Calculations on Ti<sub>3</sub>Ru (space group Cmcm) with r²SCAN yield a unit-cell volume (16 atoms) of 249.4 Å³. With Stillinger-Weber (force field), we obtain for zinc-blende CdTe a unit-cell volume of 275.4 Å³, a number of formula units Z of 4 and a volume per atom of 34.43 Å³. With r²SCAN, we obtain for AlScGa (space group P6<sub>3</sub>/mmc) a unit-cell volume of 107.1 Å³ and a number of atoms in the cell of 6. With r²SCAN, we obtain for cooperite (PtS) a unit-cell volume (4 atoms) of 74.69 Å³. Calculations on GePN3 (space group P21) with r2SCAN+rVV10 yield a unit-cell volume (10 atoms) of 118.2 Å³. Calculations on rhombohedral SnTe with r2SCAN+rVV10 yield a unit-cell volume (hexagonal axes) of 191.6 Å³ and a number of formula units Z of 3. Calculations on NiB (space group Cmcm) with PET-OMat-S (machine-learned potential) yield a unit-cell volume of 64.20 Å³, a number of formula units Z of 4 and a volume per atom of 8.025 Å³. Calculations on Na<sub>3</sub>BF<sub>6</sub> (space group Fm-3m) with r2SCAN+rVV10 yield a unit-cell volume (40 atoms) of 414.4 Å³ and a volume per atom of 10.36 Å³. Calculations on CsCl-type RuTi with LDA yield a unit-cell volume of 27.78 Å³ and a number of atoms in the cell of 2. Calculations on RbNa2CuO2 (space group I4/mmm) with r²SCAN yield a unit-cell volume (12 atoms) of 202.0 Å³. Calculations on Tm<sub>2</sub>O<sub>3</sub> (space group R-3c) with r²SCAN yield a unit-cell volume (hexagonal axes, 30 atoms) of 410.4 Å³. Calculations on 2H-MoSe2 (space group P63/mmc) with rev-vdW-DF2 yield a unit-cell volume (Z = 2) of 123.1 Å³ and a volume per atom of 20.51 Å³. With MACE-MPA-0+D3(BJ) (machine-learned potential), we obtain for Ba<sub>2</sub>BiSb<sub>3</sub>O<sub>8</sub> (space group Cm) a unit-cell volume (Z = 2) of 584.6 Å³. Calculations on Ba<sub>3</sub>AgCu<sub>2</sub>S<sub>3</sub>F<sub>3</sub> (space group Pmmn) with r²SCAN yield a unit-cell volume of 474.5 Å³, a number of atoms in the cell of 24 and a volume per atom of 19.77 Å³. Calculations on β-Li<sub>3</sub>PO<sub>4</sub> with r2SCAN+rVV10 yield a unit-cell volume of 151.5 Å³ and a number of atoms in the cell of 16. With PBEsol, we obtain for TaMnIrRh (space group Pmmm) a unit-cell volume of 56.01 Å³, a number of formula units Z of 1 and a volume per atom of 14.00 Å³. Calculations on K<sub>2</sub>Pd<sub>2</sub>V<sub>2</sub>OS<sub>7</sub> (space group P2<sub>1</sub>) with r2SCAN+U+rVV10 yield a unit-cell volume of 666.7 Å³ and a number of atoms in the cell of 28. With rev-vdW-DF2, we obtain for GeGa<sub>2</sub>Sb<sub>2</sub>Te<sub>7</sub> (space group P-3m1) a unit-cell volume (Z = 1) of 348.5 Å³. Calculations on Cu<sub>3</sub>Ti<sub>4</sub>O<sub>12</sub> (space group Immm) with r2SCAN+U yield a unit-cell volume (38 atoms) of 394.1 Å³. Calculations on Pd<sub>2</sub>V<sub>4</sub>O<sub>9</sub>F<sub>2</sub> (space group C2/m) with PBE+U yield a unit-cell volume of 410.0 Å³ and a number of formula units Z of 2. With LDA, we obtain for Ga<sub>2</sub>B<sub>2</sub>N<sub>3</sub>As (space group Pmm2) a unit-cell volume of 107.8 Å³ and a number of atoms in the cell of 8. Calculations on InB<sub>7</sub>N<sub>4</sub>P<sub>4</sub> (space group Pmm2) with PET-MAD-S 1.6+D3(BJ) (machine-learned potential) yield a unit-cell volume (Z = 1) of 204.3 Å³. Calculations on AgIr<sub>2</sub>O<sub>6</sub> (space group P-31m) with r²SCAN yield a unit-cell volume of 108.9 Å³ and a number of atoms in the cell of 9. Calculations on Al2TcCl6 (space group Fm-3m) with r²SCAN yield a unit-cell volume of 918.7 Å³ and a number of formula units Z of 4.